Computed values

## MgNi4Ga3 (space group R-3m)
r2SCAN meta-GGA results
formation energy: -0.4 eV/atom

## Sc4Si3GeO14 (space group No. 6)
r2SCAN meta-GGA results
formation energy: -3.2 eV/atom

## Pd4Pt2Ge3 (space group No. 38)
GGA-PBEsol results
formation energy: -0.5 eV/atom

## Sc2SnSe3S (space group No. 8)
r2SCAN meta-GGA results
formation energy: -1.5 eV/atom